1. MoVF8 (Amm2, no. 38): r²SCAN+U+rVV10 unit cell volume 346.4 Å³, number of atoms in the cell 20
2. Pd3Gd (Pm-3m, no. 221): GGA-PBEsol unit cell volume (Z = 1) 67.64 Å³, volume per atom 16.91 Å³
3. Mn2NbTa3 (P4/mmm, no. 123): r2SCAN meta-GGA unit cell volume 92.82 Å³, number of formula units Z 1, volume per atom 15.47 Å³
4. Sc8As4Se3 (C2/m, no. 12): r2SCAN meta-GGA unit cell volume (Z = 2) 639.9 Å³